DFT results

Crystal & Symmetry & Theory & Remark & Magnetic moment per formula unit [μB] \\
\hline
MnCo & Pm-3m, no. 221 & DFT-r2SCAN & - & 4.04 \\
CeCuPb & P6$_3$/mmc, no. 194 & TASK & other calculations of this phase find no net moment & 1.07 \\
Nb3SeBr7 & P3m1 & r2SCAN+rVV10 & - & 0.00 \\
MnAu$_8$Cu$_2$ & C2/m, no. 12 & HSEsol & another spin order may be lower & 4.45 \\